DFT results

Hf3Cu4Ge2 in P-62m was studied in DFT (r2SCAN), where its average phonon frequency of the Hf atoms equals 117 1/cm, its average phonon frequency of the Cu atoms equals 169 1/cm and its average phonon frequency of the Ge atoms equals 206 1/cm.

a (10-10)-oriented UCo4B surface in P6/mmm, #191 (outermost layer CoB, subsurface 4 Co) was studied in DFT (r2SCAN), where its workfunction equals 5.08 eV.